Simulation summary

According to r2SCAN+rVV10, Ag2 As1 Ba1 Sn1 (No. 107) has a CIELAB lightness of 71, an a* coordinate in CIELAB color space of -1, a b* value of -1 and a CIELAB chroma C* of 1.
At the r2SCAN+rVV10 with HSE06 band edges level, fluorine substituting for tellurium in Cd1 Mg3 Te4 (No. 115) (2g (0, 0.5, 0.63), in the defect's most favourable growth limit) shows a defect formation energy of the +1 charge state for E_F at the valence band edge of 0.21 eV and a defect formation energy of the -1 charge state for E_F at the valence band edge of 3.52 eV.